First-principles data

## MgCdO2 in R-3m
PET-OMat-S (machine-learned potential) results
unit cell volume (hexagonal axes): 139.7 Å³
number of formula units Z: 3

## strontium nitride iodide (Sr₂NI) in R3̄m
DFT-r2SCAN results
unit cell volume (hexagonal axes, Z = 3): 324.4 Å³
volume per atom: 27.03 Å³

## silver hydrogen difluoride (AgHF₂) in P6₃/mmc
HISS results
unit cell volume: 115.6 Å³
number of atoms in the cell: 8

## Ti₅Mn₄Fe in P4/mmm
PET-OMat-S (machine-learned potential) results
unit cell volume (Z = 1): 132.4 Å³

## HfZr₂CN₂ in Fmm2
DFT-PBE results
unit cell volume (24 atoms): 295.0 Å³

## cubic lanthanum aluminum oxide
DFT-PBE results
unit cell volume: 55.40 Å³
number of formula units Z: 1

## SmRh₃B in Pm3̄m
DFT-r2SCAN results
unit cell volume: 74.45 Å³
number of formula units Z: 1

## rutile-type zirconium oxide in P4₂/mnm
DFT-HSE06 results
unit cell volume: 76.50 Å³
number of atoms in the cell: 6

## Al₆As₂PSb₃ in Cm
DFT-PBEsol results
unit cell volume (Z = 2): 613.3 Å³

## RhO2 in P42/mnm
DFT-r2SCAN results
unit cell volume: 62.40 Å³
number of formula units Z: 2

## Cd4HgSe5 in Imm2
DFT-r2SCAN results
unit cell volume (20 atoms): 581.2 Å³

## Sc4Se3S in Cmmm
r²SCAN+rVV10 results
unit cell volume: 312.6 Å³
number of formula units Z: 2
volume per atom: 19.54 Å³

## InAl₃Sb₂As₂ in Amm2
SevenNet-0 (machine-learned potential) results
unit cell volume: 449.4 Å³
number of formula units Z: 2

## PdHgSn in F4̄3m
DFT-r2SCAN results
unit cell volume: 266.0 Å³
number of atoms in the cell: 12

## zirconium oxide sulfide (ZrOS) in P2₁3
DFT-PBE results
unit cell volume (Z = 4): 189.5 Å³

## Sc₂In₂GaN₅ in R3m
DFT-PBEsol results
unit cell volume (hexagonal axes): 341.9 Å³
number of formula units Z: 3